Calculated properties

We ran PBEsol+DMFT on Nb₂Co₄AlGa (#123) (ordered, space group P4/mmm, 67% unlike pairs) and found that its electronic heat capacity coefficient γ is 36.632 mJ/(mol K²).

We ran PBEsol+DMFT on MgIrRhAl (F-43m) (+1% biaxial strain in the (001) plane) and found that its electronic heat capacity coefficient γ is 2.580 mJ/(mol K²).

We ran PBEsol+DMFT on DyRuSi3 (I4mm) and found that its electronic heat capacity coefficient γ is 4.575 mJ/(mol K²).

We ran PBEsol+DMFT on WMoPt₂ (#25) and found that its electronic heat capacity coefficient γ is 7.600 mJ/(mol K²).

When Mg₂NbO₃ (#164) is calculated with PBEsol+DMFT, the electronic heat capacity coefficient γ is 2.832 mJ/(mol K²).

We ran PBEsol+DMFT on HfMn₂P₂ (#139) and found that its electronic heat capacity coefficient γ is 10.285 mJ/(mol K²).

We ran PBEsol+DMFT on Mg₃NiAu₂ (#123) and found that its electronic heat capacity coefficient γ is 5.616 mJ/(mol K²).

We ran PBEsol+DMFT on Ba₂RuNbO₆ (#123) (ordered, space group P4/mmm, 33% unlike pairs) and found that its electronic heat capacity coefficient γ is 26.86 mJ/(mol K²).

When NbTaAl₂ (#65) is calculated with PBEsol+DMFT, the electronic heat capacity coefficient γ is 4.204 mJ/(mol K²).

When CoRh2Pt (I-4m2) (on the lattice of RuRh2Pt) is calculated with PBEsol+DMFT, the electronic heat capacity coefficient γ is 41.68 mJ/(mol K²).

We ran PBEsol+DMFT on Co3NiRu4 (Im-3m) (on the lattice of Co3NiMn4) and found that its electronic heat capacity coefficient γ is 95.76 mJ/(mol K²).

We ran PBEsol+DMFT on Ti₂Ru₃AgAl₂ (#119) and found that its electronic heat capacity coefficient γ is 8.280 mJ/(mol K²).

We ran PBEsol+DMFT on body-centered cubic V (+0.75% [111] uniaxial strain) and found that its electronic heat capacity coefficient γ is 5.576 mJ/(mol K²). Experimentally, unstrained V (Im-3m) has a Sommerfeld coefficient of 9.3 mJ/(mol K²) (low-temperature heat capacity).

We ran PBEsol+DMFT on B2 FeSi and found that its electronic heat capacity coefficient γ is 1.916 mJ/(mol K²). Measurements on FeSi (cubic, P213) find a Sommerfeld coefficient of 5.1 mJ/(mol K²) (linear term below 0.1 K, from defect-induced carriers).

We ran PBEsol+DMFT on TiNi₆Ga (#123) and found that its electronic heat capacity coefficient γ is 20.136 mJ/(mol K²).

When Y₂CoNi₄Si₃ (#115) is calculated with PBEsol+DMFT, the electronic heat capacity coefficient γ is 44.46 mJ/(mol K²).